Simulation summary

[r2SCAN] NaMg2Cd2P3 (R-3m): volume of the unit cell (hexagonal axes, 24 atoms) = 530.6 Å³